Simulation summary

MACE-MPA-0 (machine-learned potential) predicts that AgCu2Ga (space group P4/mmm) (lattice fixed to that of RhCu2Ga) has a softest optical mode frequency at q = 0 (negative if unstable) of 92.00 cm-1.